DFT results

Q: What does r2SCAN give for Nb₃MoW (#63)?
A: The cell volume V is 339.9 Å³ and the number of formula units Z is 4.

Q: What does r2SCAN+rVV10 give for RbNbO₃ (#99)?
A: The cell volume V (Z = 1) is 67.80 Å³.

Task: estimate the PBEsol result for KCaBiI₆ (#149).
Answer: cell volume V (9 atoms) 405.3 Å³ and volume per atom 45.04 Å³

Q: What does B3LYP give for Mg3Al2Si3O12 (Ia-3d)?
A: The cell volume V (160 atoms) is 1528 Å³.

Q: What does PBEsol give for Na₇BiO₆ (#146)?
A: The cell volume V (hexagonal axes) is 578.3 Å³ and the number of atoms in the cell is 42.

Q: What does LDA give for Li₂MgSnTe₄ (#82)?
A: The cell volume V is 502.3 Å³ and the number of formula units Z is 2.

Q: What does PET-OMat-S (machine-learned potential) give for ScGaSb₂ (#20)?
A: The cell volume V is 381.7 Å³, the number of atoms in the cell is 16 and the volume per atom is 23.85 Å³.

Q: What does PBE+U give for SrPbSn₂O₆ (#25)?
A: The cell volume V (10 atoms) is 141.1 Å³.